r2SCAN gives MnNi2Al (P4/mmm) a magnetic moment of 4.74 μB per formula unit.

HISS predicts that EuAg5 (F-43m) (remark: another spin order may be lower) has a total spin moment per formula unit of 7.50 μB.

r2SCAN predicts that Cu2ZnCr8TiS16 (P-4m2) has a net moment of 24.00 μB/formula unit.

LAK gives manganese bismuth telluride (Bi2MnTe4) (R-3m) a total spin moment per formula unit of 5.00 μB.

r2SCAN predicts that gamma''-NbNi3 (I4/mmm) has a magnetic moment of 0.00 μB per formula unit.

r2SCAN+rVV10 gives Cs3Pd4Sn2 (Fmmm) (remark: the magnetic order is undecided) a magnetic moment per formula unit of 0.65 μB.

r2SCAN gives Na4Fe7O12 (C2) a net moment of 0.00 μB/formula unit.

r2SCAN predicts that Na4NpO5 (I4/m) (remark: other calculations of this phase find no net moment) has a magnetic moment of 1.0 μB per formula unit.

PBEsol predicts that BaPrAlO4 (I4mm) (remark: another spin order may be lower) has a total magnetic moment per formula unit of 2.00 μB.

r2SCAN predicts that LaAuAl (P-6m2) has a magnetic moment per formula unit of 0.00 μB.

r2SCAN+rVV10 gives MgCd2O3 (Imm2) a total spin moment of 0.00 μB per formula unit.

r2SCAN+rVV10 gives Tl2Hg2ZnSe4 (C2/c) a magnetic moment of 0.00 μB per formula unit.

HSEsol gives SrMgZnN2 (P-3m1) a total magnetic moment per formula unit of 0.00 μB.

AM05 predicts that CoNi2Ga (P4/mmm) has a magnetic moment of 1.85 μB/formula unit.

r2SCAN gives Cs2KScF6 (Fm-3m) a magnetic moment of 0.00 μB per formula unit.

PBEsol predicts that Ge2Te3 (R-3m) has a total spin moment of 0.00 μB/formula unit.